Calculated properties

| formula | space group | system | functional | remark | result | expt. |
|---|---|---|---|---|---|---|
| tetragonal SnScAgO4 | I-4 | - | r2SCAN | - | electron effective mass 0.55 m_0 | - |
| orthorhombic Al10Ru2Yb | Cmcm | - | r2SCAN | - | density of states at the Fermi level 0.40 per eV per atom | - |
| monoclinic Sb2S3 (antimony sulfide) | P21/c | - | r²SCAN+rVV10 shifted to the HSE06 gap | - | refractive index along the b axis at 589 nm 3.05; refractive index at 589 nm for light polarized almost perpendicular to the bc plane 3.24; n(589 nm) at 4° from c 3.41 | Sb2S3 (amorphous): refractive index = 3.148 (at 633 nm, ellipsometry) |
| Sc2Zn16Ge | R3m | - | r2SCAN | - | bulk modulus B_0 95 GPa | - |
| cubic ordered Mg0.75Zn0.25Se | P-43m | - | G₀W₀@r²SCAN | - | bandgap calculated with G0W0 4.04 eV | - |
| orthorhombic FeLiGeO4 | Imma | - | r²SCAN+U | - | modulus of elasticity in shear 81 GPa; E-modulus 204 GPa | - |
| a-Hf0.8Ge0.2O2/Si insulator-semiconductor interface | - | - | r²SCAN with hybrid band edges | a learned potential made the glass; this method failed its lab check | conduction-edge offset (insulator minus the semiconductor) 1.753 eV; valence-edge offset (barrier for holes from the semiconductor into the insulator) 3.199 eV | - |
| (001) orthorhombic Ni3Hf2Si4 surface | Cmce | terminated by Ni over Si and, on the other side, terminated by Si over Hf | r2SCAN | - | γ_avg 2.20 J/m2; mean direction-averaged surface stress (tensile positive) 1.4 N/m | - |